DFT results

Within LDA, GaAl2P3Ge3S3 (P31m) is found to have a unit cell volume (Z = 1) of 252.3 Å³.

Within r²SCAN, BiPdCoAs (Pmm2) is found to have a unit cell volume of 144.5 Å³, a number of formula units Z of 2 and a volume per atom of 18.06 Å³.

Within r2SCAN+rVV10, MgSiAsP (I212121) is found to have a unit cell volume of 350.6 Å³ and a number of formula units Z of 4.

Within PBEsol, Ni2AgSi (Fm-3m) is found to have a unit cell volume (Z = 4) of 194.5 Å³.

Within PBEsol, NiGaSn2O6 (R3) is found to have a unit cell volume (hexagonal axes) of 340.9 Å³ and a number of formula units Z of 3.

Within vdW-DF3-opt2, Ni2HfAs2 (P-3m1) is found to have a unit cell volume of 79.54 Å³ and a number of atoms in the cell of 5.

AlNO4 (I-4) was studied in r²SCAN, where its unit cell volume (Z = 2) equals 130.5 Å³ and its volume per atom equals 10.87 Å³.

Within PET-MAD-S 1.6 (machine-learned potential), La5AgS8 (F-43m) is found to have a unit cell volume of 1688 Å³ and a number of formula units Z of 4.